| Crystal | Symmetry | Case | Functional | Remark | Formation energy (E_F = E_g/2) [eV] |
|---|---|---|---|---|---|
| NbRhGe | F-43m | point defect N_Ge, in the growth that favours it most | r2SCAN with HSE06 band edges | further charges may be stable | 5.29 |
| gallium(III) telluride | Cc | point defect Teᵢ, in the growth that favours it most | r2SCAN+rVV10 with HSE06 band edges | further charges may be stable | 1.68 |
| Cu₂MgSnTe₄ | I-42m | point defect Ni_Sn, in the growth that favours it most | r2SCAN+rVV10 with HSE06 band edges | - | 1.17 |
| α-PbO2-type titanium dioxide | - | point defect Cr_Ti, in the growth that favours it most | r2SCAN with HSE06 band edges | - | 0.27 |
| K₂GeAs₂ | Ibam | point defect Pm_K, in the growth that favours it most | r2SCAN+rVV10 with HSE06 band edges | - | 2.74 |
| Rb3PdH5 | P4/mbm | K on Rb's site, site 4h at 0.18 0.68 0.5, in equilibrium with the phases into which the crystal would decompose | r2SCAN with HSE06 band edges | - | -0.02 |
| monoclinic Bi₂Te₂O₅(TeO₃)₂ | - | point defect Sn_Bi, site 4e at 0.14 0.12 0.08, in the growth that favours it most | r2SCAN with HSE06 band edges | - | 1.51 |
| ordered Mg₀.₂Zn₀.₈O | P3m1 | point defect V_O, site 1b at 1/3 2/3 0.82, in the growth that favours it most | r2SCAN with HSE06 band edges | further charges may be stable | 0.41 |